Within r²SCAN+rVV10, Pt(111) on La2O3(0001) (A-type sesquioxide structure) (remark: this method failed a lab check: a work of adhesion's change between two substrates) is found to have an interfacial work of separation of 1.39 J/m2, a Wad (capped at 2γ_metal) of 1.39 J/m2 and a wetting angle of 110 deg.
Within r²SCAN+rVV10, La7SbSe5 (Cmcm) is found to have a Vzz(Sb) of -9.22 ×10²¹ V/m², a (Vxx − Vyy)/Vzz at the Sb site of 0.89, an unsigned quadrupole coupling constant (QCC) of Sb of 121 MHz and a maximum antimony nuclear quadrupole resonance (NQR) frequency of 32.6 MHz.
Within r²SCAN+rVV10, C6H6Cl3N3O2 (P21/c) is found to have an energy above the hull (EAH) of 223 meV atom⁻¹, a cohesion energy of 4.55 eV atom⁻¹ and a mass per unit volume of 1.81 g/cm³.
Within r2SCAN meta-GGA, Mg2ZnO3 (P-3m1) is found to have a net magnetization of 0.00 Bohr magnetons per atom.
Within r²SCAN+rVV10, a cubic SrTe(100)/trigonal SrMg2N2(0001) junction is found to have an interfacial work of separation of 0.49 J/m2, a smallest cross-interface atomic separation of 2.69 Å and an interfacial dipole energy of 0.20 eV.
Within r²SCAN+rVV10, amorphous (SnO2)0.772(Ga2O3)0.087(MgO)0.141 (remark: a learned potential made the glass; this method failed its lab check; its conductivities tend to be low) is found to have an Allen-Feldman thermal conductivity at room temperature of 0.838 W m⁻¹ K⁻¹ and a thermal diffusivity at room temperature of 0.336 mm²/s.
IrPtB (P21/m) was studied in r2SCAN meta-GGA, where its optical absorption per unit volume of a small spherical particle in water between 400 and 700 nm equals 19 μm²/μm³ and its optical absorption per unit volume of a small spherical particle in water between 700 and 1350 nm equals 3.4 μm²/μm³.
Within OFR2, orthorhombic LaTaO4 (remark: doubtful: it includes the strain energy of another functional's geometry) is found to have a heat of formation of -3.35 eV atom⁻¹.
YCuP (P-62m) was studied in vdW-DF-cx (remark: doubtful: it includes the strain energy of another functional's geometry), where its heat of formation equals -0.87 eV atom⁻¹.
Within r²SCAN+rVV10, amorphous (Ta2O5)0.504(GeO2)0.496 (remark: a learned potential made the glass) is found to have a harmonic heat capacity at 100 K of 0.143 J g⁻¹ K⁻¹, a harmonic heat capacity at 150 K of 0.209 J g⁻¹ K⁻¹, a harmonic heat capacity at 200 K of 0.261 J g⁻¹ K⁻¹, a harmonic heat capacity at 250 K of 0.300 J g⁻¹ K⁻¹, a harmonic heat capacity at room temperature of 0.330 J g⁻¹ K⁻¹ and a harmonic heat capacity at 400 K of 0.371 J g⁻¹ K⁻¹.
Within r2SCAN meta-GGA, MoSiGe (P3212) (at 3 GPa) is found to have a softest optical mode frequency at q = 0 (negative if unstable) of 156.1 cm^-1.
Li2TiI6 (R-3) (on the lattice of Li2HfI6) was studied in rVV10, where its softest optical mode frequency at q = 0 (negative if unstable) equals 45.04 cm^-1.
Within r2SCAN meta-GGA, an isolated Cu solute atom in MnFe3N4 (P-43m) is found to have a dilute heat of solution of Cu of 1.52 eV, an enthalpy of solution of Cu at saturation of 1.52 eV, a change in crystal volume on incorporating a single copper impurity of -2.4 Å3 and a heat of solution at saturation minus that from the element of 0.00 eV.
Within r2SCAN meta-GGA, LaFeN2 (P3121) is found to have an elastic modulus c11 of 219 GPa, an elastic modulus c12 of 101 GPa, an elastic modulus c13 of 87.8 GPa, an elastic modulus c33 of 231 GPa, an elastic modulus c44 of 66.5 GPa and an elastic modulus c14 of -0.5 GPa.
CsBeBr3 (C2/m) was studied in HSE06 hybrid DFT, where its theoretical bandgap equals 6.01 eV.
Within r2SCAN meta-GGA, AuCuTe (Cmcm) is found to have a volume per atom of 22.9 Å³/atom.